formula  symmetry  functional  result
Hg6Si2O7  C2/m  GGA-PBEsol  unit cell volume 505.4 Å³; number of atoms in the cell 30; volume per atom 16.85 Å³
AlAgMg2Se4  #121  r²SCAN  unit cell volume 406.1 Å³; number of atoms in the cell 16
Hf3Sc4O12  #2  r²SCAN  unit cell volume 441.2 Å³; number of atoms in the cell 38; volume per atom 11.61 Å³
MnP-type PdSi  Pnma  GGA-PBEsol  unit cell volume 116.2 Å³; number of formula units Z 4
zinc-blende ZnS  #216  mBEEF  unit cell volume 159.8 Å³; number of formula units Z 4
SnIn3Cu2  #129  r²SCAN  unit cell volume 252.4 Å³; number of atoms in the cell 12
MoSbBr  #187  PBE+D3(BJ)  unit cell volume (6 atoms) 129.6 Å³
MgO  P42/mnm  r2SCAN+D3(BJ)-ATM  unit cell volume (8 atoms) 97.88 Å³
Ba2Fe6O11  R3  PBE+U  unit cell volume (hexagonal axes) 836.8 Å³; number of atoms in the cell 57
Fe2Ni3GeO11  #160  r2SCAN+U  unit cell volume (hexagonal axes) 558.4 Å³; number of formula units Z 3; volume per atom 10.95 Å³
Ta3MgCu4O12  #146  r2SCAN+U  unit cell volume (hexagonal axes) 648.6 Å³; number of formula units Z 3; volume per atom 10.81 Å³
ZnLa2BaTe5  #140  r2SCAN+D4  unit cell volume 1192 Å³; number of atoms in the cell 36; volume per atom 33.12 Å³